Calculated properties

As3Te2S2 in C2/m, No. 12; DFT-PBEsol (remark: doubtful: a label or description may not fit the structure that was computed); average distance from the As site to its first coordination shell: 2.673 angstrom